First-principles data

KSrPS$_{4}$(010) surface [Pnma, orthorhombic], top layer half a plane of S, then KSrPS$_{2}$; r²SCAN+rVV10; surface energy: 0.36 J/m2